Compound  Space group  Case  Method  Remark  Formation enthalpy [eV]
HfPd9Bi2  No. 123  neutral Hf_i, pure-element reservoirs, 24-atom supercell  BLYP  doubtful: it includes the strain energy of another functional's geometry  7.86
Hf3Co2Ga4  P3  neutral Ga-on-Hf antisite, 27-atom cell, from the pure elements  r2SCAN+SOC  doubtful: it includes the strain energy of another functional's geometry  1.95
Y3Al4Ge2  No. 157  neutral N_i, pure-element reservoirs, 27-atom supercell  PET-OMat-S (machine-learned potential)  -  -1.97
WSiO5  No. 62  neutral Va_O, O-rich  r2SCAN  -  4.75